Calculated properties

We ran r2SCAN with HSE06 band edges on Ca vacancy in Ca2BiGaO6 (P21/c) and found that its unpaired electron number in the q = +4 state is 0.00, its unpaired electron number in the q = +3 state is 1, its unpaired electron number in the q = +2 state is 0.00 and its unpaired electron number in the q = -2 state is 0.00.

We ran r2SCAN on triclinic Mn6O12Rb (P-1) and found that its B_0 is 146 GPa.

We ran AMSET without the carriers' screening of phonons (r2SCAN's bands fitted to HSE06's, with spin-orbit coupling) on orthorhombic bismuth selenide (Bi2Se3) (Pnma) and found that its fraction of electron scattering due to polar phonons in the pure crystal at 600 K is 97 %, its ratio of the maximum n-type power factor along the best axis to the worst-axis power factor at the same carrier concentration (AMSET, 600 K) is 1.9, its (S²σ)_max along the best-performing axis (n-type, T = 600 K, AMSET) is 6.2 μW/(cm K²), its σ (AMSET, n_e = 10¹⁹ cm⁻³, T = 600 K) is 28 S/cm and its electron mobility at n = 10¹⁹ cm⁻³ and 600 K (AMSET) is 17 cm²/(V s).

When Ca2Zn3In (Fmmm) is calculated with r2SCAN, the principal EFG component V_zz at the In site is 16.9 ×10²¹ V/m², the η_Q(In) is 0.01, the magnitude of C_Q(In) is 315 MHz and the highest In NQR frequency is 52.5 MHz.